First-principles data

1. tetragonal SrCu2O2 (strontium copper oxide) (I41/amd): r²SCAN single-axis rms displacement u_rms (Sr, 0 K) 0.043 Å, single-axis rms displacement u_rms (Cu, 0 K) 0.050 Å, single-axis rms displacement u_rms (O, 0 K) 0.063 Å
2. Ca2Zn2P3 (C2/m): r²SCAN single-axis rms displacement u_rms (Ca, 0 K) 0.051 Å, single-axis rms displacement u_rms (Zn, 0 K) 0.047 Å, single-axis rms displacement u_rms (P, 0 K) 0.050 Å